Crystal	Space group	Functional	Remark	Result
CaPtSi	Pnma	r2SCAN	-	net moment 0.00 μB per formula unit
Re2Si	P-62m	r2SCAN	-	net magnetic moment 0.00 μB/formula unit
Rh3Al4	R-3m	r2SCAN	-	net magnetic moment 0.00 μB/formula unit
Cd2SnSiAs4	I-4	HSE06+D3	-	total spin moment 0.00 μB/formula unit
ZrSnTe4	Cmc21	r2SCAN	-	net moment 0.00 μB/formula unit
Ru5CoNi2	I4/mmm	PBEsol	doubtful; another spin order may be lower	total magnetic moment 1.67 μB per formula unit
Co4Ni4N	I4/mmm	rev-vdW-DF2	another spin order may be lower	magnetic moment per formula unit 7.04 μB
Al2SnSi2	I41/amd	r2SCAN	-	magnetic moment per formula unit 0.00 μB
Mn3Fe4Co	C2/m	PBE	another spin order may be lower	magnetic moment 13.48 μB per formula unit
K2PtH6	Fm-3m	r2SCANh	-	net magnetic moment 0.00 μB/formula unit
Bi2FeTe5	C2/m	r2SCAN+rVV10	-	total magnetic moment per formula unit 0.00 μB
Sc2OsGa	P4/mmm	r2SCAN	-	net moment 0.00 μB/formula unit